Formula	Symmetry	Theory	Remark	Result
trigonal InGaAlAs3	P3m1	PET-OMat-S (machine-learned potential)	-	cell volume V (6 atoms) 153.6 Å³
TeAsI	P3m1	LDA	-	cell volume V 91.38 Å³; number of formula units Z 1
monoclinic Ag2SiS3	Cc	PBEsol	-	cell volume V 490.3 Å³; number of atoms in the cell 24
orthorhombic CsRbLi4AsP	Pmm2	rVV10+SOC	-	cell volume V 201.3 Å³; number of formula units Z 1
tetragonal Ba2Ag4CuGe3	P-4m2	r²SCAN	-	cell volume V (10 atoms) 226.8 Å³
tetragonal YSc3Ga3N7	I4mm	PBE	-	cell volume V (28 atoms) 320.3 Å³
monoclinic H4MnO2Cl2	C2/m	SevenNet-l3i5 (machine-learned potential)	not the ground state	cell volume V (18 atoms) 254.0 Å³
RbGd(CO3)2	C2/c	r2SCAN+rVV10	-	cell volume V (Z = 4) 544.4 Å³
trigonal LiMgIn	P3m1	r²SCAN	-	cell volume V 61.98 Å³; number of atoms in the cell 3
monoclinic Cr7Ga3	C2/m	MACE-MPA-0 (machine-learned potential)	-	cell volume V 260.1 Å³; number of formula units Z 2
orthorhombic Hf3Zn2Ga2	Immm	r²SCAN	-	cell volume V 244.9 Å³; number of formula units Z 2
trigonal Mg2LaAs2	P-3m1	OFR2	-	cell volume V (5 atoms) 117.3 Å³